According to r²SCAN, Ba2SrZn3In9 (Fmm2) has a conventional cell volume (60 atoms) of 1617 Å³.
At the PET-OMat-S (machine-learned potential) level, Hf4CrFe3 (P4/mmm) shows a cell volume V of 126.2 Å³ and a number of atoms in the cell of 8.
According to HSE06, Cu2HgGeS4 (Pc) has a cell volume V of 324.3 Å³ and a number of atoms in the cell of 16.
According to PET-OMat-S (machine-learned potential), CrFe2PtPd2 (C2/m) has a unit cell volume (12 atoms) of 168.2 Å³.